Simulation summary

Within DFT-PBEsol, brownmillerite-type dicalcium aluminate is found to have a unit-cell volume (Z = 4) of 405.7 Å³. Within DFT-r2SCAN, In2Ga2P3Bi in R3m is found to have a unit-cell volume (hexagonal axes) of 619.0 Å³ and a number of atoms in the cell of 24. Within revTPSS, rock-salt sodium hydride is found to have a unit-cell volume (8 atoms) of 110.6 Å³ and a volume per atom of 13.83 Å³. LiMg7 in P-6m2, #187 was studied in DFT-r2SCAN, where its unit-cell volume equals 177.0 Å³ and its number of formula units Z equals 1. Within DFT-r2SCAN, Ta2Rh3Zn in P-3m1 is found to have a unit-cell volume (Z = 2) of 180.1 Å³. Within PET-OMat-S (machine-learned potential), NbCr3C4 in Pm-3m, #221 is found to have a unit-cell volume (8 atoms) of 76.49 Å³. Bi3O4I in P4/mmm was studied in r2SCAN+rVV10, where its unit-cell volume equals 151.4 Å³, its number of formula units Z equals 1 and its volume per atom equals 18.93 Å³. Within r2SCAN+rVV10, Rb3LaSb2O6 in P-3m1, #164 is found to have a unit-cell volume of 251.4 Å³, a number of atoms in the cell of 12 and a volume per atom of 20.95 Å³. Cs2GeTeS2 in C2/m, #12 was studied in r2SCAN+rVV10, where its unit-cell volume equals 881.5 Å³ and its number of formula units Z equals 4. Hf2ZrSnO8 in I-42m was studied in DFT-r2SCAN, where its unit-cell volume equals 269.0 Å³ and its number of atoms in the cell equals 24. Within HSE06+D3, cinnabar (mercury sulfide) in P3221, #154 is found to have a unit-cell volume (6 atoms) of 152.5 Å³. RbSnInBr4Cl2 in C2, #5 was studied in WC, where its unit-cell volume equals 669.5 Å³ and its number of formula units Z equals 2. K4ICl3 in Pm-3m, #221 was studied in PET-OMAD-S (machine-learned potential), where its unit-cell volume equals 274.0 Å³, its number of formula units Z equals 1 and its volume per atom equals 34.25 Å³. Within TM, OsGe in P213 is found to have a unit-cell volume (8 atoms) of 115.4 Å³. Within DFT-PBEsol, Cd2SSe in Pmc21, #26 is found to have a unit-cell volume (8 atoms) of 211.8 Å³. Within DFT (LDA), MgCdGe2As4 in I-4, #82 is found to have a unit-cell volume of 386.0 Å³ and a number of atoms in the cell of 16. Within MS1, Ba2SnS4 in P21/m, #11 is found to have a unit-cell volume (Z = 2) of 430.3 Å³ and a volume per atom of 30.74 Å³. Ca2Rh in Pnma, #62 was studied in DFT-HSE06, where its unit-cell volume (12 atoms) equals 305.9 Å³ and its volume per atom equals 25.49 Å³. Ag5Cu3 in C2/m, #12 was studied in SevenNet-l3i5 (machine-learned potential), where its unit-cell volume equals 252.2 Å³ and its number of formula units Z equals 2. Al3InN2PAs in P1, #1 was studied in DFT (LDA), where its unit-cell volume equals 126.4 Å³, its number of atoms in the cell equals 8 and its volume per atom equals 15.81 Å³. Hf2ZnGa3 in R-3m, #166 was studied in vdW-DF2, where its unit-cell volume (hexagonal axes) equals 325.0 Å³ and its number of formula units Z equals 3. Within DFT-r2SCAN, La2CuSi in Pmmm, #47 is found to have a unit-cell volume of 99.87 Å³, a number of formula units Z of 1 and a volume per atom of 24.97 Å³. Within DFT-r2SCAN, Cs2CaThO4 in P2/m is found to have a unit-cell volume (8 atoms) of 159.3 Å³. Within DFT-r2SCAN, palladium silicide in I4/mmm, #139 is found to have a unit-cell volume of 91.86 Å³, a number of formula units Z of 2 and a volume per atom of 15.31 Å³.